Simulation summary

silicon-carbon glass (90 at.% Si and 10 at.% C, density 2.368 g/cm³) by r2SCAN+rVV10 (remark: a learned potential made the glass) → average Born dynamical charge of carbon -3.23 e, average Born dynamical charge of silicon 0.36 e
As0.14Sb0.36Se0.5 glass by r2SCAN+rVV10 (remark: a learned potential made the glass) → average Born dynamical charge of arsenic 0.26 e, average Born dynamical charge of antimony 2.81 e, average Born dynamical charge of selenium -2.08 e
Ge0.16Sb0.2Se0.64 glass by r2SCAN+rVV10 (remark: a learned potential made the glass) → average Born dynamical charge of germanium 2.51 e, average Born dynamical charge of antimony 2.88 e, average Born dynamical charge of selenium -1.53 e
Si-H-N glass (29 at.% H and 15 at.% N, balance Si, density 2.368 g/cm³) by r2SCAN+rVV10 (remark: a learned potential made the glass) → average Born dynamical charge of hydrogen -0.60 e, average Born dynamical charge of nitrogen -3.08 e, average Born dynamical charge of silicon 1.14 e
SiCaOxNy glass (Si:Ca = 57:43, O:N = 69:31) by r2SCAN+rVV10 (remark: a learned potential made the glass) → average Born dynamical charge of calcium 2.38 e, average Born dynamical charge of nitrogen -2.23 e, average Born dynamical charge of oxygen -1.91 e, average Born dynamical charge of silicon 3.02 e